| compound | space group | theory | result |
|---|---|---|---|
| Au$_{5}$CdSi | P4/mmm, #123 | r2SCAN meta-GGA | volume of the unit cell 125.3 Å³; number of atoms in the cell 7 |
| sinoite (disilicon dinitride oxide) | - | MACE-MPA-0+D3(BJ) (machine-learned potential) | conventional cell volume (Z = 4) 237.9 Å³ |
| Al$_{2}$F$_{12}$GaNa$_{3}$ | P1, #1 | r2SCAN meta-GGA | unit cell volume (Z = 1) 243.9 Å³; volume per atom 13.55 Å³ |
| Er5Ru2O12 | C2/m | r2SCAN meta-GGA | unit cell volume 481.8 Å³; number of atoms in the cell 38; volume per atom 12.68 Å³ |